Simulation summary

We ran r2SCAN on galena (PbS) and found that its unit cell volume is 211.4 Å³ and its number of formula units Z is 4.
We ran rev-vdW-DF2 on Ni2Se3S (Cm) and found that its unit cell volume is 206.8 Å³ and its number of atoms in the cell is 12.
When CuSe (P4/nmm, tetragonal) is calculated with PBE+D3(BJ), the unit cell volume (Z = 2) is 72.06 Å³ and the volume per atom is 18.02 Å³.
We ran r2SCAN+rVV10 on Al₃CO₂ (P321, trigonal) and found that its unit cell volume is 361.8 Å³ and its number of formula units Z is 6.
We ran SCAN on NbSe (P-6m2) and found that its unit cell volume (2 atoms) is 35.78 Å³ and its volume per atom is 17.89 Å³.
When Ca₂GeP₂ (Cmc2₁, orthorhombic) is calculated with PBEsol, the unit cell volume (Z = 4) is 435.9 Å³.
We ran r2SCAN on GdWC2 (Pnma) and found that its unit cell volume is 212.3 Å³ and its number of atoms in the cell is 16.
We ran PBEsol on SnCuAg (P3m1, trigonal) and found that its unit cell volume (3 atoms) is 53.25 Å³ and its volume per atom is 17.75 Å³.
When Rh₄As₄SeS₃ (R3, rhombohedral) is calculated with r2SCAN, the unit cell volume (hexagonal axes) is 600.9 Å³ and the number of formula units Z is 3.
We ran r2SCAN on CaRb₂Se₂O₈ (R-3m, rhombohedral) and found that its unit cell volume (hexagonal axes) is 609.8 Å³, its number of atoms in the cell is 39 and its volume per atom is 15.64 Å³.
When MoWS₃Se (P3m1, trigonal) is calculated with PET-OMAD-S+D3(BJ) (machine-learned potential), the unit cell volume is 101.9 Å³ and the number of formula units Z is 1.
When Be₄VTi (P-3m1, trigonal) is calculated with r2SCAN, the unit cell volume (12 atoms) is 124.7 Å³.
We ran PBEsol on GaInNa₂Te₄ (I-42m, tetragonal) and found that its unit cell volume (16 atoms) is 569.6 Å³ and its volume per atom is 35.60 Å³.
When In₂La₂Se₅S (Cm, monoclinic) is calculated with r2SCAN+D3(BJ), the unit cell volume is 601.1 Å³ and the number of atoms in the cell is 20.
We ran TM on BiLa₄As₂Te (P2/m, monoclinic) and found that its unit cell volume is 252.5 Å³, its number of formula units Z is 1 and its volume per atom is 31.56 Å³.
We ran PBEsol on In₃PSb₂ (I-4m2, tetragonal) and found that its unit cell volume is 375.8 Å³, its number of atoms in the cell is 12 and its volume per atom is 31.32 Å³.